Crystal  Space group  Method  Result
La2CoSnO6  P21/c  r2SCAN+U  largest spin moment within a sphere 2.62 μB; best other order less best altermagnet -1.0 meV per magnetic atom
CsIrTeO$_{6}$  Imma  r2SCAN  largest spin moment within a sphere 0.67 μB; best other order less best altermagnet -7.4 meV per magnetic atom
Ca4VF10  C2/m  r2SCAN+U  largest spin moment within a sphere 2.36 μB
Rb$_{4}$CaMn$_{3}$F$_{12}$  Im$\bar{3}$m  r2SCAN+U  largest spin moment within a sphere 4.23 μB
Ba8Mn8O21  Pm  r2SCAN+U  largest spin moment within a sphere 3.19 μB; mean spin splitting in the top 1 eV of filled states 0.006 eV; mean spin splitting in the bottom 1 eV of empty states 0.013 eV
YScCr$_{2}$B$_{8}$  Pmc2$_{1}$  r2SCAN  largest spin moment within a sphere 1.56 μB; mean spin splitting in the top 1 eV of filled states 0.008 eV; mean spin splitting in the bottom 1 eV of empty states 0.015 eV; best other order less best altermagnet 25 meV per magnetic atom
BaNi$_{2}$Sc$_{8}$O$_{15}$  Cmc2$_{1}$  r2SCAN+U  largest spin moment within a sphere 1.68 μB; mean spin splitting in the top 1 eV of filled states 0.015 eV; mean spin splitting in the bottom 1 eV of empty states 0.012 eV
CeFe2GeO6  No. 12  r2SCAN+U  largest spin moment within a sphere 3.29 μB
SnNbMoO$_{6}$  P4$_{2}$nm  r2SCAN+U  largest spin moment within a sphere 1.74 μB; mean spin splitting in the top 1 eV of filled states 0.060 eV; mean spin splitting in the bottom 1 eV of empty states 0.035 eV; best other order less best altermagnet 0.3 meV per magnetic atom
CuPSe3  R-3  r2SCAN+rVV10  largest spin moment within a sphere 0.24 μB
ordered MnFe$_{2}$Ge$_{0.25}$Si$_{0.75}$  R$\bar{3}$m  r2SCAN  largest spin moment within a sphere 2.80 μB
Cu2FeCl6  Ima2  r2SCAN+U+rVV10  largest spin moment within a sphere 3.89 μB; best other order less best altermagnet -3.4 meV per magnetic atom